Compound; Symmetry; System; Theory; Result
CuEuS₂SeY; Cmcm, no. 63; -; r²SCAN; "S-site Vzz 4.09 ×10²¹ V/m²; S quadrupolar asymmetry parameter ηQ 0.14; magnitude of e²qQ/h at the S site 6.87 MHz; maximum sulfur nuclear quadrupole resonance (NQR) frequency 3.45 MHz"
SnSi4O9; C2; on the lattice of SnGe4O9; HSE06; calculated bandgap energy 5.03 eV
CrMn₃Ta₄; P4/mmm, no. 123; -; r²SCAN; "Ta-5d N(EF) per eV per Ta atom 0.14; Cr-3d N(EF) per eV per Cr atom 0.63; Mn-3d N(EF) per eV per Mn atom 0.26"
Pt₃Zn₄; R3̄m, no. 166; -; SevenNet-l3i5 (machine-learned potential); "Hill shear modulus 21.87 GPa; isotropic Young's modulus in the Voigt–Reuss–Hill (VRH) scheme 62.42 GPa; elastic constant C11 183.8 GPa; elastic constant C12 145.7 GPa; elastic constant C13 105.6 GPa; elastic constant C33 203.7 GPa"
CsFrH₂Pt; P4/mmm, no. 123; superlattice period 2 + 2; HSE06; calculated bandgap energy 2.05 eV
Al₂NP; P3m1, no. 156; under an applied pressure of 4.5 GPa; r²SCAN; lowest zone-center optical phonon frequency (negative if imaginary) 67.45 cm⁻¹
LiNbO₂; P6₃/mmc, no. 194; n-type carriers; r²SCAN with spin–orbit coupling; "highest power factor normalised by the relaxation time at 300 K 19 ×10¹⁰ W/(m K² s); highest power factor normalised by the relaxation time at 600 K 44 ×10¹⁰ W/(m K² s); highest power factor normalised by the relaxation time at 900 K 65 ×10¹⁰ W/(m K² s)"
ThRh2Ge2; I4/mmm; -; r²SCAN; "single-crystal elastic constant C11 236 GPa; single-crystal elastic constant C12 109 GPa; single-crystal elastic constant C13 129 GPa; single-crystal elastic constant C33 230 GPa; single-crystal elastic constant C44 88.7 GPa; single-crystal elastic constant C66 96.7 GPa"
Fe₁₂GaSi₃; R3̄m, no. 166; -; r²SCAN; "maximum ρλ over the transport axes 11.1 ×10⁻¹⁶ Ω m²; transport spin polarisation 73 %"
O₈Re₂Zn; P3̄m1, no. 164; -; r²SCAN+rVV10 shifted to the HSE06 gap; "refractive index in the long-wavelength limit 1.94; electronic dielectric constant 3.75; RI at 589 nm 1.98; zero-frequency electronic birefringence Δn(0) 0.009; birefringence Δn at 589 nm 0.009; Abbe coefficient 29"
Y2AgSe; Cmcm; -; r²SCAN; "lightness in the CIE L*a*b* color space 72; redness (a*) 10; b* 21; CIELAB chroma 23"
Bi₃GaSe₆; Cmc2₁, no. 36; -; r²SCAN+rVV10; "distance to the convex hull 62 meV per atom; cohesive energy 3.13 eV/atom; ρ 7.01 g cm⁻³; formation enthalpy with spin-orbit coupling -0.355 eV/atom"